Calculations on KMoO(P2O7) in P21/c with r2SCAN+U shifted to the HSE06 gap yield a refractive index n$_b$ at 589 nm of 1.72, a RI at 589 nm (almost normal to the bc plane) of 1.73 and a n at 589 nm along the indicatrix axis 7° from the crystallographic c axis of 1.84. With r2SCAN, we obtain for SnP$_4$ in #14 an electronic DOS at the Fermi energy of 0.18 per eV per atom. Calculations on Ti3SCl7 in P3 with r2SCAN+U+rVV10 yield a magnetization M of 0.27 Bohr magnetons per atom. With r2SCAN, we obtain for NaCu2NbS4 in Ama2 a hole effective mass along the a axis of 0.85 m0, an effective hole mass along the crystallographic c axis of 4.3 m0 and a hole effective mass along the b axis of 8.2 m0. Calculations on GaAl$_6$NAs$_6$ in #8 (ε_[100] = -1.2%, uniaxial) with PBEsol yield an effective mass of electrons of 0.11 m0. Calculations on Zn$_3$MnSe$_4$ in #121 with r2SCAN yield an electron density-of-states effective mass of 0.19 m0, an effective density of states in the conduction band at room temperature of 2e+18 cm^-3, a gap to the next-higher conduction band in the same spin channel of 0.64 eV, a hole effective mass of 1.0 m0, a density of states effective mass of holes of 1.8 m0 and a N$_v$ at room temperature of 6.1e+19 cm^-3. With r2SCAN+U, we obtain for CrTiVO6 in P42nm a V$_{zz}$(Cr) of 1.95 ×10²¹ V/m², an asymmetry parameter of the electric field gradient at Cr of 0.37, a magnitude of C$_Q$(Cr) of 7.06 MHz, a highest nuclear quadrupole resonance frequency of chromium of 3.61 MHz, a V$_{zz}$(Ti) of -0.58 ×10²¹ V/m² and an asymmetry parameter of the electric field gradient at Ti of 0.75. With r2SCAN+rVV10, we obtain for C34H32CoN6O6 in P-1 a V$_{zz}$(Co) of -18.0 ×10²¹ V/m², an asymmetry parameter of the electric field gradient at Co of 0.35, a magnitude of C$_Q$(Co) of 183 MHz and a highest nuclear quadrupole resonance frequency of cobalt of 38.8 MHz. Calculations on TiPd in #123 with HSE06 yield a computed bandgap energy of 0.00 eV. Calculations on TlNiAu$_2$O$_6$ in #15 with r2SCAN+U yield a V$_{zz}$(Tl) of -24.4 ×10²¹ V/m², an asymmetry parameter of the electric field gradient at Tl of 0.13, a V$_{zz}$(Ni) of 2.64 ×10²¹ V/m², a magnitude of C$_Q$(Ni) of 10.3 MHz and a highest nuclear quadrupole resonance frequency of nickel of 5.19 MHz. With r2SCAN, we obtain for Cu6Zn6In in Immm a width of the hyperbolic frequency range of 0.00 eV and an average imaginary part of the interband relative permittivity (800–2500 nm) of 69. With HSE06, we obtain for Ca4OSe3 in Pmn21 a computed bandgap energy of 3.28 eV.